First-principles data

GaB<sub>2</sub>P<sub>3</sub> (space group I-4m2, tetragonal)
functional: DFT (PBEsol)
cell volume (12 atoms): 168.9 Å³

ZnMgO<sub>2</sub> (space group P3m1, trigonal)
functional: SevenNet-0 (machine-learned potential)
unit-cell volume: 148.3 Å³
number of formula units Z: 3

ZrAu<sub>2</sub>K<sub>2</sub>S<sub>4</sub> (space group C222, orthorhombic)
functional: DFT (PBEsol)
unit cell volume: 447.0 Å³
number of formula units Z: 2
volume per atom: 24.83 Å³

Sn<sub>4</sub>Pd<sub>3</sub>MgBa<sub>2</sub> (space group P-4m2, tetragonal)
functional: r2SCAN meta-GGA
conventional cell volume (10 atoms): 253.7 Å³

Na<sub>2</sub>PbC<sub>2</sub>O<sub>6</sub> (space group R-3, rhombohedral)
functional: r2SCAN meta-GGA
unit cell volume (hexagonal axes): 428.7 Å³
number of atoms in the cell: 33
volume per atom: 12.99 Å³

Ga<sub>3</sub>InP<sub>4</sub> (space group P-4m2, tetragonal)
functional: PET-OMat-S+D3(BJ) (machine-learned potential)
unit cell volume: 171.6 Å³
number of formula units Z: 1

zinc-blende CdSe
functional: DFT-LDA
unit cell volume: 217.8 Å³
number of atoms in the cell: 8

Zr2NiAl8 (space group P4/mmm)
functional: HSE06 hybrid DFT
volume of the unit cell: 180.7 Å³
number of formula units Z: 1